Simulation summary

We ran rMGGAC on hexagonal GaMnNb (P6₃/mmc, No. 194) and found that its total magnetic moment per atom is 0.9 μB per atom.